C₉H₁₀N₄O₄ (#2) by r2SCAN+rVV10 => stiffness matrix element C24 -0.2 GPa, stiffness matrix element C25 2.7 GPa, stiffness matrix element C26 -0.6 GPa, stiffness matrix element C34 6.3 GPa, stiffness matrix element C35 8.5 GPa, stiffness matrix element C36 5.3 GPa
La-Ag-In compound LaAg₂In (#225) by r²SCAN => stiffness matrix element C11 96.8 GPa, stiffness matrix element C12 59.9 GPa, stiffness matrix element C44 21.3 GPa
Zn(HSO4)2 (P21/c) by r²SCAN => stiffness matrix element C44 21.0 GPa, stiffness matrix element C55 16.7 GPa, stiffness matrix element C66 30.7 GPa, stiffness matrix element C15 3.2 GPa, stiffness matrix element C25 2.1 GPa, stiffness matrix element C35 -2.6 GPa
Mg-Ag-Al compound Mg₂AgAl₃ (#166) by r²SCAN => stiffness matrix element C11 108 GPa, stiffness matrix element C12 56.9 GPa, stiffness matrix element C13 49.7 GPa, stiffness matrix element C33 136 GPa, stiffness matrix element C44 25.0 GPa, stiffness matrix element C14 2.9 GPa
AuPO₄ (#15) by r²SCAN => stiffness matrix element C46 2.0 GPa
La2ScTiO6 (P21/c) by r2SCAN+U => stiffness matrix element C46 -3.6 GPa
Ni₂(SeO₃)(SeO₄) (#8) by r2SCAN+U+rVV10 (remark: elastically unstable) => stiffness matrix element C46 2.3 GPa
SrCaZnSbAs (#36) by r2SCAN+rVV10 => stiffness matrix element C44 16.7 GPa, stiffness matrix element C55 38.5 GPa, stiffness matrix element C66 30.6 GPa
Y-Co-Sn compound YCoSn₂ (#63) by r²SCAN => stiffness matrix element C44 32.8 GPa, stiffness matrix element C55 76.1 GPa, stiffness matrix element C66 44.6 GPa
Ca₅TaN₄F₂ (#38) by r²SCAN => stiffness matrix element C11 129 GPa, stiffness matrix element C12 49.8 GPa, stiffness matrix element C13 22.8 GPa, stiffness matrix element C22 120 GPa, stiffness matrix element C23 41.7 GPa, stiffness matrix element C33 169 GPa
YMn2Si2 (I4/mmm) by r²SCAN => stiffness matrix element C11 215 GPa, stiffness matrix element C12 104 GPa, stiffness matrix element C13 72.8 GPa, stiffness matrix element C33 223 GPa, stiffness matrix element C44 106 GPa, stiffness matrix element C66 120 GPa
Cu₃Ti(PO₄)₄ (#6) by r²SCAN => stiffness matrix element C44 34.0 GPa, stiffness matrix element C55 32.4 GPa, stiffness matrix element C66 6.9 GPa, stiffness matrix element C15 5.5 GPa, stiffness matrix element C25 0.0 GPa, stiffness matrix element C35 18.2 GPa